Calculated properties

Q: What does DFT-PBEsol give for Hf3CoRu2B3 (space group Amm2, No. 38)?
A: The unit cell volume is 221.3 Å³, the number of formula units Z is 2 and the volume per atom is 12.30 Å³.

Q: What does r2SCAN0 give for Lu2ZrO5 (space group Cmcm)?
A: The unit cell volume is 474.9 Å³ and the number of atoms in the cell is 32.

Task: estimate the DFT-r2SCAN result for MoCu3 (space group Fm-3m).
Answer: conventional cell volume (Z = 4) 201.1 Å³

Task: estimate the DFT-r2SCAN result for Ba2BiPO2Te3 (space group Cm).
Answer: unit cell volume (Z = 2) 525.0 Å³ and volume per atom 29.16 Å³

Task: estimate the DFT-PBE result for Ga3AlNAs3 (space group Cm, No. 8).
Answer: unit cell volume (16 atoms) 322.6 Å³ and volume per atom 20.16 Å³

Task: estimate the DFT-PBEsol result for Hg2AsBr (space group R3m).
Answer: volume of the conventional unit cell (hexagonal axes, Z = 3) 375.7 Å³ and volume per atom 31.31 Å³

Q: What does MEAM (force field) give for L12 FeNi3 (space group Pm-3m, No. 221)?
A: The conventional cell volume is 44.88 Å³ and the number of formula units Z is 1.

Task: estimate the PET-OMAD-S (machine-learned potential) result for Hg3Ga (space group P6_3/mmc, No. 194).
Answer: volume of the unit cell 177.0 Å³ and number of formula units Z 2

Q: What does DFT-r2SCAN give for Ca2Zn2Ge (space group C2/m, No. 12)?
A: The unit cell volume is 451.4 Å³ and the number of formula units Z is 4.

Q: What does PET-OMat-S (machine-learned potential) give for Zr4MoN5 (space group R-3m, No. 166)?
A: The unit cell volume (hexagonal axes) is 351.0 Å³, the number of formula units Z is 3 and the volume per atom is 11.70 Å³.

Task: estimate the EAM (force field) result for B20 PtAl.
Answer: volume of the conventional unit cell 122.5 Å³ and number of atoms in the cell 8

Q: What does PBEsol+D3(BJ) give for bcc Rb?
A: The unit cell volume is 157.6 Å³, the number of atoms in the cell is 2 and the volume per atom is 78.81 Å³.

Task: estimate the DFT-PBEsol result for Ba2ZnTeO6 (space group Fm-3m).
Answer: cell volume 534.6 Å³ and number of formula units Z 4

Q: What does mBEEF give for Mg2Hf4CN (space group P-3m1, No. 164)?
A: The volume of the unit cell is 138.9 Å³ and the number of formula units Z is 1.

Q: What does DFT-r2SCAN give for Cr4AlB4 (space group Immm, No. 71)?
A: The conventional cell volume is 159.1 Å³ and the number of formula units Z is 2.

Q: What does MACE-MPA-0 (machine-learned potential) give for Al2S3 (space group R-3c, No. 167)?
A: The cell volume (hexagonal axes) is 527.1 Å³ and the number of formula units Z is 6.

Q: What does SevenNet-0 (machine-learned potential) give for NiI (space group Fm-3m, No. 225)?
A: The unit-cell volume (Z = 4) is 156.6 Å³ and the volume per atom is 19.57 Å³.

Task: estimate the DFT (LDA) result for Bi2Sb2SeSTe4 (space group P2/m, No. 10).
Answer: conventional cell volume 295.0 Å³ and number of atoms in the cell 10

Q: What does r2SCAN+rVV10 give for Ti3Co2Ni3 (space group P-62m)?
A: The volume of the conventional unit cell (8 atoms) is 99.39 Å³.

Task: estimate the DFT-PBEsol result for Hf2ZrTiO8 (space group Pmm2).
Answer: conventional cell volume 127.8 Å³ and number of atoms in the cell 12

Task: estimate the DFT-r2SCAN result for Na2BaUOS4 (space group Pm).
Answer: cell volume (9 atoms) 210.5 Å³

Q: What does DFT-PBEsol give for BaCaNb2O6 (space group P4/mmm, No. 123)?
A: The volume of the conventional unit cell (10 atoms) is 131.0 Å³.

Q: What does WC give for AuCuSn2 (space group Pnnm, No. 58)?
A: The volume of the conventional unit cell (8 atoms) is 165.9 Å³ and the volume per atom is 20.73 Å³.

Q: What does DFT-PBEsol give for Mg3CdZn2O6 (space group Cm, No. 8)?
A: The cell volume V is 300.0 Å³ and the number of atoms in the cell is 24.